PET-OMAD-S (machine-learned potential) gives YInSe<sub>2</sub> (R-3m, rhombohedral) a 298.15 K entropy of 179.48 J/(mol K).